Simulation summary

Crystal	Space group	Functional	Result
Pb4B2O10S	P2_1/c, No. 14	r²SCAN+D4	volume of the conventional unit cell 992.1 Å³; number of atoms in the cell 68; volume per atom 14.59 Å³
Mn5Pd4Sn3 intermetallic	I4/mmm, No. 139	r²SCAN	volume of the conventional unit cell (24 atoms) 392.4 Å³
Mg3H4O5	P-3m1, No. 164	MACE-MPA-0+D3(BJ) (machine-learned potential)	volume of the conventional unit cell (Z = 1) 99.55 Å³
NbIr	Pmma	GGA-PBEsol	volume of the conventional unit cell 62.47 Å³; number of formula units Z 2; volume per atom 15.62 Å³
SbAs5P6	P31m	r²SCAN+D3(BJ)	volume of the conventional unit cell (Z = 1) 283.9 Å³
Si3Ge5	P-43m	GFN1-xTB (tight binding)	volume of the conventional unit cell 187.4 Å³; number of atoms in the cell 8
BiSbAsF9	C2, No. 5	r²SCAN	volume of the conventional unit cell (48 atoms) 765.1 Å³
Na2PbI4 (sodium lead iodide)	Cmmm, No. 65	DFT-LDA	volume of the conventional unit cell 491.4 Å³; number of formula units Z 2
Ba2ZrTaO6 (barium zirconium tantalum oxide)	P4/mmm, No. 123	GGA-PBE	volume of the conventional unit cell (Z = 1) 146.4 Å³
MnCoPdFe	P4mm	GGA-PBE	volume of the conventional unit cell 52.41 Å³; number of formula units Z 1; volume per atom 13.10 Å³
orthorhombic K2Cd2S3O12	-	r²SCAN	volume of the conventional unit cell 1070 Å³; number of formula units Z 4; volume per atom 14.08 Å³
NiAs-type titanium monoarsenide	-	r²SCAN	volume of the conventional unit cell 70.45 Å³; number of atoms in the cell 4